HgSnS2 in P63mc by LDA → unit cell volume (Z = 2) 200.0 Å³
SrB in Cmcm by r2SCAN → unit cell volume 191.5 Å³, number of formula units Z 4, volume per atom 23.94 Å³
MoRu2Co in P4/mmm by TM → unit-cell volume 52.56 Å³, number of formula units Z 1, volume per atom 13.14 Å³
CsLiS in Cmce by r2SCAN+rVV10 → volume of the conventional unit cell 672.7 Å³, number of atoms in the cell 24, volume per atom 28.03 Å³